r2SCAN+rVV10 predicts that C16H11NOS [Cc] has a calculated electronic band gap of 2.4 eV.